Simulation summary

| crystal | symmetry | method | result |
|---|---|---|---|
| MgPd₆Pt₂ | P4₂/mnm, No. 136 | DFT-r2SCAN | unit cell volume (Z = 2) 270.5 Å³ |
| K₂NaAsBr₂Cl₄ | I4/mmm, No. 139 | r2SCAN+rVV10 | unit cell volume (Z = 2) 568.8 Å³; volume per atom 28.44 Å³ |
| Sc₂O₂ICl | Pmm2, No. 25 | r2SCAN+D4 | unit cell volume 125.4 Å³; number of formula units Z 1 |
| Ta₆O | C2/m, No. 12 | DFT-PBEsol | unit cell volume (28 atoms) 449.8 Å³ |
| Fe₂CoNi₃ | C2, No. 5 | PET-OMat-S (machine-learned potential) | unit cell volume (12 atoms) 133.2 Å³ |
| Cs2PbCu4S4 | C2/m | DFT-r2SCAN | unit cell volume (22 atoms) 505.6 Å³; volume per atom 22.98 Å³ |
| SiC | Imm2, No. 44 | DFT-PBEsol | unit cell volume (12 atoms) 129.8 Å³ |
| Sn₃PbTe₄ | Pm3̄m, No. 221 | DFT-PBEsol | unit cell volume (8 atoms) 252.7 Å³ |
| TaNO | C2/m | PET-OMAD-S+D3(BJ) (machine-learned potential) | unit cell volume (24 atoms) 317.6 Å³; volume per atom 13.23 Å³ |
| PtAg₅ | C2/m, No. 12 | EAM (force field) | unit cell volume (12 atoms) 195.6 Å³ |
| HfAu4Zn | Cmmm | rMS-RPBEl | unit cell volume (Z = 2) 206.3 Å³ |
| YbYIr4 | F-43m | DFT-r2SCAN | unit cell volume 425.0 Å³; number of formula units Z 4 |